First-principles data

LaNiAs2 (lanthanum nickel arsenide) (P4/nmm, No. 129) ((001) biaxial strain, ε∥ = +2%, ε⊥ = 0) was studied in PBEsol+DMFT, where its electronic heat capacity coefficient γ equals 7.496 mJ/(mol K²).